First-principles data

Q: What does r2SCAN+rVV10 give for La5Sn2Te2 (Cmce)?
A: The shear elastic modulus is 24.7 GPa, the modulus of elasticity is 64.2 GPa, the Poisson's ratio ν is 0.30, the mass per unit volume is 6.70 g cm⁻³, the bulk modulus of elasticity is 53.3 GPa and the universal elastic anisotropy (AU) is 0.85.

Q: What does DFT (r2SCAN) give for Th2SrN3 (P-3m1, trigonal)?
A: The shear elastic modulus is 75 GPa and the modulus of elasticity is 192 GPa.

Q: What does DFT (r2SCAN) give for Cu2SeS3 (Pm, monoclinic)?
A: The shear elastic modulus is 31.4 GPa, the modulus of elasticity is 83.4 GPa, the Poisson's ratio ν is 0.33, the mass per unit volume is 4.87 g cm⁻³, the bulk modulus of elasticity is 80.7 GPa and the universal elastic anisotropy (AU) is 0.89.

Q: What does DFT (r2SCAN) give for Rh2HfMg (Fm-3m, cubic)?
A: The shear elastic modulus is 79.9 GPa, the modulus of elasticity is 208 GPa, the Poisson's ratio ν is 0.30, the mass per unit volume is 10.7 g cm⁻³, the bulk modulus of elasticity is 172 GPa and the universal elastic anisotropy (AU) is 0.00.

Q: What does r2SCAN+U give for Mn2O3 (dimanganese trioxide) (R-3, rhombohedral)?
A: The shear elastic modulus is 67.6 GPa, the modulus of elasticity is 182 GPa, the Poisson's ratio ν is 0.34, the mass per unit volume is 5.23 g cm⁻³, the bulk modulus of elasticity is 194 GPa and the universal elastic anisotropy (AU) is 0.65.
When Mn2O3 (phase not stated) is measured, the density is 4.8 g/cm³ and the bulk modulus is 169.1 GPa.

Q: What does DFT (r2SCAN) give for ZrCaSi2O7 (C2, monoclinic)?
A: The shear elastic modulus is 65.9 GPa, the modulus of elasticity is 172 GPa, the Poisson's ratio ν is 0.31, the mass per unit volume is 3.64 g cm⁻³, the bulk modulus of elasticity is 145 GPa and the universal elastic anisotropy (AU) is 0.97.
As measured, ZrCaSi2O7 (C2) has a density of 3.63 g/cm³ (gittinsite).

Task: estimate the r2SCAN+rVV10 result for NaFeSe2 (R3).
Answer: shear elastic modulus 9 GPa and modulus of elasticity 23 GPa

Task: estimate the DFT (r2SCAN) result for Rb6Si10O23 (Amm2, orthorhombic).
Answer: shear elastic modulus 30.7 GPa, modulus of elasticity 73.3 GPa, Poisson's ratio ν 0.20, mass per unit volume 3.14 g cm⁻³, bulk modulus of elasticity 39.8 GPa and universal elastic anisotropy (AU) 0.45

Task: estimate the r2SCAN+rVV10 result for AlAu2Te3 (Cc, monoclinic).
Answer: shear elastic modulus 13.2 GPa, modulus of elasticity 37.0 GPa, Poisson's ratio ν 0.40, mass per unit volume 7.52 g cm⁻³, bulk modulus of elasticity 60.0 GPa and universal elastic anisotropy (AU) 1.5

Q: What does DFT (r2SCAN) give for GaMo3Si5 (P3221, trigonal)?
A: The shear elastic modulus is 162 GPa and the modulus of elasticity is 388 GPa.

Task: estimate the DFT (r2SCAN) result for Fe2Y3B2N3 (I4/mmm, tetragonal).
Answer: shear elastic modulus 116 GPa, modulus of elasticity 283 GPa, Poisson's ratio ν 0.22, mass per unit volume 6.02 g cm⁻³, bulk modulus of elasticity 166 GPa and universal elastic anisotropy (AU) 0.43

Q: What does DFT (r2SCAN) give for W2Nb (I4/mmm, tetragonal)?
A: The shear elastic modulus is 121 GPa and the modulus of elasticity is 316 GPa.

Q: What does r2SCAN+rVV10 give for SnAsSe4 (C2/m, monoclinic)?
A: The shear elastic modulus is 16.2 GPa, the modulus of elasticity is 41.6 GPa, the Poisson's ratio ν is 0.28, the mass per unit volume is 5.71 g cm⁻³, the bulk modulus of elasticity is 23.3 GPa and the universal elastic anisotropy (AU) is 3.8.

Task: estimate the DFT (r2SCAN) result for Hf6N (P-31m, trigonal).
Answer: shear elastic modulus 79 GPa and modulus of elasticity 197 GPa

Task: estimate the DFT (r2SCAN) result for EuF3 (europic fluoride) (Pnma, orthorhombic).
Answer: shear elastic modulus 52.8 GPa, modulus of elasticity 138 GPa, Poisson's ratio ν 0.31, mass per unit volume 6.82 g cm⁻³, bulk modulus of elasticity 119 GPa and universal elastic anisotropy (AU) 0.36
When it is measured, the density is 6.7 g/cm³ (298 K).

Q: What does r2SCAN+rVV10 give for AgGaGeSe4 (I-4)?
A: The shear elastic modulus is 19.5 GPa, the modulus of elasticity is 50.2 GPa, the Poisson's ratio ν is 0.29, the mass per unit volume is 5.41 g cm⁻³, the bulk modulus of elasticity is 39.1 GPa and the universal elastic anisotropy (AU) is 1.2.
When AgGaGeSe4 (tetragonal, I-42d) is measured, the density is 5.389 g/cm³ (calculated from X-ray cell).